DFT results

DFT-r2SCAN gives AgH₂Pd₂ (I4/mmm, No. 139) a unit cell volume (10 atoms) of 107.8 Å³ and a volume per atom of 10.78 Å³.

DFT-r2SCAN predicts that osmium digermanide (C2/m, No. 12) has a volume of the conventional unit cell (Z = 4) of 188.4 Å³ and a volume per atom of 15.70 Å³.

DFT-r2SCAN predicts that LiRu₂Sn (Fm-3m, No. 225) has a unit cell volume of 235.8 Å³ and a number of formula units Z of 4.

DFT-PBEsol predicts that O₈RuTaTi₂ (Pmmm, No. 47) has a volume of the unit cell (Z = 1) of 129.3 Å³.

OFR2 predicts that Ga2STe2 (Imm2) has a cell volume V (Z = 2) of 280.9 Å³.

SevenNet-l3i5+D3(BJ) (machine-learned potential) gives Zr2GeSiO8 (I-4) a unit-cell volume of 247.9 Å³ and a number of formula units Z of 2.

DFT-HSE06 gives chalcopyrite-type zinc germanium phosphide a cell volume V (16 atoms) of 322.0 Å³ and a volume per atom of 20.12 Å³.

DFT-r2SCAN predicts that LuP₂Ti₂Zr (I4mm, No. 107) has a unit-cell volume of 205.0 Å³ and a number of atoms in the cell of 12.

DFT-r2SCAN predicts that BN₃Sc₂ (C2/m, No. 12) has a cell volume of 259.9 Å³ and a number of formula units Z of 4.

SevenNet-l3i5 (machine-learned potential) gives Al3As2Sb (C2221) a unit-cell volume of 626.5 Å³ and a number of formula units Z of 4.

r2SCAN+SOC predicts that Ba₄N₂S₂Sr (C2/m, No. 12) has a cell volume V of 522.8 Å³ and a number of formula units Z of 2.

MACE-MPA-0 (machine-learned potential) gives Ba₂LaO₆Ta (C2/m, No. 12) a volume of the conventional unit cell (Z = 2) of 332.2 Å³.

DFT-PBEsol predicts that CoPt (I4₁/amd, No. 141) has a volume of the unit cell (8 atoms) of 103.7 Å³ and a volume per atom of 12.96 Å³.

MACE-MPA-0 (machine-learned potential) predicts that FeCu3C6N6 (P-31m) has a unit cell volume (16 atoms) of 240.2 Å³.

DFT-r2SCAN gives Au₆Ca₂Sn₃ (P-62m, No. 189) a volume of the conventional unit cell (11 atoms) of 257.5 Å³.

r2SCAN+rVV10 gives WZn3As4 (P-43m) a cell volume V (8 atoms) of 184.1 Å³.

rev-vdW-DF2 gives LaAgCdSb2 (P3m1) a unit-cell volume (Z = 1) of 141.9 Å³ and a volume per atom of 28.37 Å³.

DFT-r2SCAN predicts that Bi₂SnZn (Fm-3m, No. 225) has a unit cell volume (16 atoms) of 434.7 Å³.

DFT-PBEsol predicts that Br₅IrRb₂ (P4/mmm, No. 123) has a unit cell volume of 268.3 Å³ and a number of atoms in the cell of 8.

PBE+U predicts that ordered Sn₀.₅Si₀.₅O₂ (F-43m, No. 216) has a unit-cell volume (24 atoms) of 563.3 Å³.

r2SCAN+D4 predicts that O₆STe (P-1, No. 2) has a volume of the unit cell (Z = 2) of 205.1 Å³.

DFT-r2SCAN predicts that B₂O₁₆S₄Zn (P2₁/c, No. 14) has a conventional cell volume (46 atoms) of 541.4 Å³ and a volume per atom of 11.77 Å³.

DFT-r2SCAN predicts that Ca₂P₅Th₄ (R-3m, No. 166) has a cell volume (hexagonal axes, Z = 3) of 908.8 Å³.

DFT-r2SCAN predicts that KLi₂Si₂Zn₂ (R-3m, No. 166) has a unit-cell volume (hexagonal axes, Z = 3) of 426.1 Å³ and a volume per atom of 20.29 Å³.